Computed values

r2SCAN+rVV10 gives Ag1 Te2 Y1 [#156] a rms displacement at 298 K (Ag, c) of 0.143 Å, a rms displacement at 298 K (Ag, perpendicular to c) of 0.170 Å, a rms displacement at 298 K (Y, c) of 0.136 Å, a rms displacement at 298 K (Y, perpendicular to c) of 0.113 Å, a rms displacement at 298 K (Te, c) of 0.114 Å and a rms displacement at 298 K (Te, perpendicular to c) of 0.120 Å. r2SCAN+rVV10 gives Pb2CdBr6 [P-3] a rms displacement at 298 K (Pb, c) of 0.198 Å, a rms displacement at 298 K (Pb, perpendicular to c) of 0.151 Å, a rms displacement at 298 K (Cd, c) of 0.222 Å, a rms displacement at 298 K (Cd, perpendicular to c) of 0.142 Å, a rms displacement at 298 K (Br, c) of 0.179 Å and a rms displacement at 298 K (Br, perpendicular to c) of 0.152 Å. DFT (r2SCAN) predicts that F1 S1 Tb1 [#129] has a rms displacement at 298 K (Tb, c) of 0.073 Å, a rms displacement at 298 K (Tb, perpendicular to c) of 0.066 Å, a rms displacement at 298 K (S, c) of 0.075 Å, a rms displacement at 298 K (S, perpendicular to c) of 0.072 Å, a rms displacement at 298 K (F, c) of 0.083 Å and a rms displacement at 298 K (F, perpendicular to c) of 0.089 Å. r2SCAN+rVV10 gives RbBi2Br7 [P-1] a rms displacement at 298 K (Rb, a) of 0.294 Å, a rms displacement at 298 K (Rb, b) of 0.257 Å, a rms displacement at 298 K (Rb, c) of 0.237 Å, a rms displacement at 298 K (Bi, a) of 0.164 Å, a rms displacement at 298 K (Bi, b) of 0.173 Å and a rms displacement at 298 K (Bi, c) of 0.153 Å. r2SCAN+U predicts that Ba3 Mn1 O6 Sb2 [#164] has a rms displacement at 298 K (O, c) of 0.102 Å and a rms displacement at 298 K (O, perpendicular to c) of 0.107 Å. DFT (r2SCAN) predicts that Zn2Sn3O8 [P63mc] has a rms displacement at 298 K (Zn, c) of 0.086 Å, a rms displacement at 298 K (Zn, perpendicular to c) of 0.080 Å, a rms displacement at 298 K (Sn, c) of 0.082 Å, a rms displacement at 298 K (Sn, perpendicular to c) of 0.057 Å, a rms displacement at 298 K (O, c) of 0.086 Å and a rms displacement at 298 K (O, perpendicular to c) of 0.074 Å. DFT (r2SCAN) predicts that H3 N1 O6 Sr2 [#189] has a rms displacement at 298 K (Sr, c) of 0.089 Å, a rms displacement at 298 K (Sr, perpendicular to c) of 0.112 Å, a rms displacement at 298 K (N, c) of 0.117 Å, a rms displacement at 298 K (N, perpendicular to c) of 0.110 Å, a rms displacement at 298 K (H, c) of 0.206 Å and a rms displacement at 298 K (H, perpendicular to c) of 0.189 Å. DFT (r2SCAN) gives Ga1 Mg2 O6 Sb1 [#146] a rms displacement at 298 K (O, c) of 0.071 Å and a rms displacement at 298 K (O, perpendicular to c) of 0.066 Å. DFT (r2SCAN) predicts that Ba2 O2 Se1 Te1 Zn2 [#156] has a rms displacement at 298 K (Ba, c) of 0.108 Å, a rms displacement at 298 K (Ba, perpendicular to c) of 0.097 Å, a rms displacement at 298 K (Zn, c) of 0.101 Å, a rms displacement at 298 K (Zn, perpendicular to c) of 0.120 Å, a rms displacement at 298 K (O, c) of 0.102 Å and a rms displacement at 298 K (O, perpendicular to c) of 0.110 Å. r2SCAN+rVV10 gives Cu1 O7 Se2 V1 [#14] a rms displacement at 298 K (Cu, a) of 0.111 Å, a rms displacement at 298 K (Cu, b) of 0.091 Å, a rms displacement at 298 K (Cu, c) of 0.102 Å, a rms displacement at 298 K (V, a) of 0.096 Å, a rms displacement at 298 K (V, b) of 0.074 Å and a rms displacement at 298 K (V, c) of 0.077 Å. DFT (r2SCAN) predicts that SrSc2O4 [Cmcm] has a rms displacement at 298 K (Sr, a) of 0.062 Å, a rms displacement at 298 K (Sr, b) of 0.074 Å, a rms displacement at 298 K (Sr, c) of 0.078 Å, a rms displacement at 298 K (Sc, a) of 0.069 Å, a rms displacement at 298 K (Sc, b) of 0.063 Å and a rms displacement at 298 K (Sc, c) of 0.064 Å. DFT (r2SCAN) gives Al1 Li3 O5 Si1 [#33] a rms displacement at 298 K (Si, a) of 0.066 Å, a rms displacement at 298 K (Si, b) of 0.066 Å, a rms displacement at 298 K (Si, c) of 0.062 Å, a rms displacement at 298 K (O, a) of 0.080 Å, a rms displacement at 298 K (O, b) of 0.080 Å and a rms displacement at 298 K (O, c) of 0.080 Å. DFT (r2SCAN) predicts that Ga1 Rh1 Y1 [#62] has a rms displacement at 298 K (Ga, a) of 0.107 Å, a rms displacement at 298 K (Ga, b) of 0.094 Å and a rms displacement at 298 K (Ga, c) of 0.085 Å. DFT (r2SCAN) predicts that BaBiO(BO3) [C2/m] has a rms displacement at 298 K (Ba, a) of 0.098 Å, a rms displacement at 298 K (Ba, b) of 0.101 Å, a rms displacement at 298 K (Ba, c) of 0.099 Å, a rms displacement at 298 K (Bi, a) of 0.099 Å, a rms displacement at 298 K (Bi, b) of 0.092 Å and a rms displacement at 298 K (Bi, c) of 0.093 Å. DFT (r2SCAN) gives Cu6Sn5 [C2/c] a rms displacement at 298 K (Cu, a) of 0.092 Å, a rms displacement at 298 K (Cu, b) of 0.102 Å, a rms displacement at 298 K (Cu, c) of 0.104 Å, a rms displacement at 298 K (Sn, a) of 0.097 Å, a rms displacement at 298 K (Sn, b) of 0.092 Å and a rms displacement at 298 K (Sn, c) of 0.095 Å. DFT (r2SCAN) predicts that Lu1 O6 Ru1 Sr2 [#14] has a rms displacement at 298 K (Sr, a) of 0.085 Å, a rms displacement at 298 K (Sr, b) of 0.089 Å, a rms displacement at 298 K (Sr, c) of 0.086 Å, a rms displacement at 298 K (Lu, a) of 0.060 Å, a rms displacement at 298 K (Lu, b) of 0.059 Å and a rms displacement at 298 K (Lu, c) of 0.061 Å. DFT (r2SCAN) gives Cr2 Ni1 Se4 [#12] a rms displacement at 298 K (Ni, a) of 0.094 Å, a rms displacement at 298 K (Ni, b) of 0.096 Å, a rms displacement at 298 K (Ni, c) of 0.096 Å, a rms displacement at 298 K (Cr, a) of 0.082 Å, a rms displacement at 298 K (Cr, b) of 0.079 Å and a rms displacement at 298 K (Cr, c) of 0.079 Å. r2SCAN+rVV10 gives Br1 Cl1 Sn1 [#62] a rms displacement at 298 K (Sn, a) of 0.149 Å, a rms displacement at 298 K (Sn, b) of 0.163 Å, a rms displacement at 298 K (Sn, c) of 0.174 Å, a rms displacement at 298 K (Br, a) of 0.164 Å, a rms displacement at 298 K (Br, b) of 0.142 Å and a rms displacement at 298 K (Br, c) of 0.150 Å. DFT (r2SCAN) predicts that monazite-type LaAsO4 has a rms displacement at 298 K (O, a) of 0.096 Å, a rms displacement at 298 K (O, b) of 0.105 Å and a rms displacement at 298 K (O, c) of 0.098 Å. DFT (r2SCAN) predicts that As1 Be1 P1 Sn1 [#24] has a rms displacement at 298 K (As, a) of 0.083 Å, a rms displacement at 298 K (As, b) of 0.082 Å, a rms displacement at 298 K (As, c) of 0.082 Å, a rms displacement at 298 K (P, a) of 0.082 Å, a rms displacement at 298 K (P, b) of 0.083 Å and a rms displacement at 298 K (P, c) of 0.083 Å. r2SCAN+rVV10 predicts that Bi2 Ca1 Sr1 Zn1 [#36] has a rms displacement at 298 K (Zn, a) of 0.111 Å, a rms displacement at 298 K (Zn, b) of 0.128 Å, a rms displacement at 298 K (Zn, c) of 0.136 Å, a rms displacement at 298 K (Bi, a) of 0.094 Å, a rms displacement at 298 K (Bi, b) of 0.102 Å and a rms displacement at 298 K (Bi, c) of 0.120 Å. r2SCAN+rVV10 gives As2 Mn1 Sr2 [#72] a rms displacement at 298 K (As, a) of 0.108 Å, a rms displacement at 298 K (As, b) of 0.098 Å and a rms displacement at 298 K (As, c) of 0.090 Å. DFT (r2SCAN) gives Ag2 Mn1 S6 Sb2 [#12] a rms displacement at 298 K (Sb, a) of 0.092 Å, a rms displacement at 298 K (Sb, b) of 0.094 Å, a rms displacement at 298 K (S, a) of 0.119 Å and a rms displacement at 298 K (S, b) of 0.115 Å. DFT (r2SCAN) predicts that β-NaFeO2-type LiGaS2 has a rms displacement at 298 K (S, a) of 0.107 Å, a rms displacement at 298 K (S, b) of 0.102 Å and a rms displacement at 298 K (S, c) of 0.104 Å. DFT (r2SCAN) predicts that As1 Ca2 Cl1 O4 [#57] has a rms displacement at 298 K (Ca, a) of 0.092 Å, a rms displacement at 298 K (Ca, b) of 0.082 Å, a rms displacement at 298 K (Ca, c) of 0.096 Å, a rms displacement at 298 K (As, a) of 0.070 Å, a rms displacement at 298 K (As, b) of 0.069 Å and a rms displacement at 298 K (As, c) of 0.071 Å. DFT (r2SCAN) gives SrCaO2 [I41/amd] a rms displacement at 298 K (Sr, c) of 0.076 Å, a rms displacement at 298 K (Sr, perpendicular to c) of 0.070 Å, a rms displacement at 298 K (Ca, c) of 0.071 Å, a rms displacement at 298 K (Ca, perpendicular to c) of 0.082 Å, a rms displacement at 298 K (O, c) of 0.081 Å and a rms displacement at 298 K (O, perpendicular to c) of 0.088 Å. DFT (r2SCAN) predicts that O2 S1 Se1 Sr2 Zn2 [#156] has a rms displacement at 298 K (Sr, c) of 0.113 Å, a rms displacement at 298 K (Sr, perpendicular to c) of 0.087 Å, a rms displacement at 298 K (Zn, c) of 0.093 Å, a rms displacement at 298 K (Zn, perpendicular to c) of 0.109 Å, a rms displacement at 298 K (O, c) of 0.093 Å and a rms displacement at 298 K (O, perpendicular to c) of 0.099 Å. r2SCAN+rVV10 gives ordered MgTe0.75Se0.25 [#115] a rms displacement at 298 K (Mg, c) of 0.138 Å, a rms displacement at 298 K (Mg, perpendicular to c) of 0.135 Å, a rms displacement at 298 K (Te, c) of 0.128 Å, a rms displacement at 298 K (Te, perpendicular to c) of 0.126 Å, a rms displacement at 298 K (Se, c) of 0.128 Å and a rms displacement at 298 K (Se, perpendicular to c) of 0.117 Å. r2SCAN+rVV10 predicts that C2H8ONI [#2] has a rms displacement at 298 K (I, a) of 0.180 Å, a rms displacement at 298 K (I, b) of 0.176 Å and a rms displacement at 298 K (I, c) of 0.184 Å. r2SCAN+rVV10 gives ordered Ba0.5Sr0.5AgP [#164] a rms displacement at 298 K (P, c) of 0.122 Å and a rms displacement at 298 K (P, perpendicular to c) of 0.083 Å. r2SCAN+U predicts that brownmillerite-type Sr2Fe2O5 [#46] has a rms displacement at 298 K (Sr, a) of 0.073 Å, a rms displacement at 298 K (Sr, b) of 0.085 Å, a rms displacement at 298 K (Sr, c) of 0.094 Å, a rms displacement at 298 K (Fe, a) of 0.102 Å, a rms displacement at 298 K (Fe, b) of 0.069 Å and a rms displacement at 298 K (Fe, c) of 0.068 Å. DFT (r2SCAN) predicts that Cr1 N2 Sc1 [#166] has a rms displacement at 298 K (Sc, c) of 0.058 Å, a rms displacement at 298 K (Sc, perpendicular to c) of 0.051 Å, a rms displacement at 298 K (Cr, c) of 0.050 Å, a rms displacement at 298 K (Cr, perpendicular to c) of 0.054 Å, a rms displacement at 298 K (N, c) of 0.058 Å and a rms displacement at 298 K (N, perpendicular to c) of 0.057 Å.